Computed values

Crystal & Symmetry & Case & Theory & Magnetic moment [μB per atom] \\
\hline
BaRh$_{2}$Pb$_{2}$ intermetallic & I4/mmm & - & PBE & 0.00 \\
calcium cobalt oxide (Ca$_{4}$CoO$_{5}$) & I4/m & - & r2SCAN+U+rVV10 & 0.00 \\
Pt$_{2}$SSe & P-4m2 & - & HSE06 & 0.00 \\
AgAs$_{4}$PSn$_{4}$ & R-3m & - & r2SCAN+rVV10 & 0.00 \\
Li3Be2GeSi & R3m & - & r2SCAN & 0.00 \\
lanthanum ruthenium nitride (LaRuN$_{2}$) & P4/mmm & - & PBEsol & 0.00 \\
gold chloride (AuCl) & I4$_{1}$/amd & - & rev-vdW-DF2 & 0.00 \\
francium lanthanum oxide (FrLaO$_{2}$) & I-42d & - & r2SCAN & 0.00 \\
scandium zirconium oxide (Sc$_{2}$Zr$_{3}$O$_{9}$) & P-1 & - & r2SCAN & 0.00 \\
BrGaSe & Pmn2$_{1}$ & - & HSE06+D3 & 0.00 \\
YIr$_{2}$PtGa$_{2}$ intermetallic & Cmmm & - & r2SCAN & 0.00 \\
scandium vanadium nitride (ScVN$_{2}$) & P6$_{3}$/mmc & - & r2SCAN & 0.00 \\
Hg2TeS & I-42d & - & r2SCAN+rVV10 & 0.00 \\
Cl$_{2}$Ge & Pnma & - & r2SCAN & 0.00 \\
potassium carbide (K$_{2}$C$_{2}$) & I4$_{1}$/acd & - & r2SCAN & 0.00 \\
potassium manganese iron arsenide (KMnFeAs$_{2}$) & Cmme & (110)-oriented surface, 4.9 Å slab & PBEsol & 0.91 \\
KInTe2 & I-4m2 & - & r2SCAN & 0.00 \\
Zn$_{2}$H$_{4}$C(CO$_{3}$)$_{2}$ & Cm & - & r2SCAN & 0.00 \\
zirconium technetium telluride (ZrTc$_{2}$Te) & Fm-3m & - & r2SCAN+rVV10 & 0.00 \\
GeNb$_{6}$Sb & Pm-3 & - & r2SCAN & 0.00 \\
RhCu$_{6}$Au intermetallic & Cmmm & - & r2SCAN & 0.00 \\
Li3CuBr3Cl & P3m1 & - & r2SCAN+rVV10 & 0.00 \\
manganese palladium rhodium telluride (Mn$_{2}$PdRhTe$_{2}$) & P-4m2 & - & r2SCAN & 1.51 \\
lithium magnesium antimonide (Li$_{4}$MgSb$_{2}$) & R-3m & - & r2SCAN & 0.00 \\
manganese cobalt germanide (Mn$_{2}$CoGe$_{2}$) & C2/m & - & r2SCAN & 1.50 \\
PtHgBi2 & P4/mmm & - & r2SCAN+rVV10 & 0.00 \\
Ba$_{2}$LaO$_{6}$Sb & Fm-3m & - & r2SCAN & 0.00 \\
C54 TiGe2 & Fddd & - & r2SCAN+rVV10 & 0.00 \\
double perovskite CaO$_{6}$Sr$_{2}$Te & - & - & r2SCAN & 0.00 \\
BBe$_{2}$N & P-3m1 & - & r2SCAN & 0.00 \\
titanium hydride (TiH$_{2}$) & P6$_{3}$mc & - & PBE & 0.00 \\
zinc manganese oxide (Zn$_{2}$Mn$_{3}$O$_{8}$) & R-3m & - & r2SCAN & 0.00 \\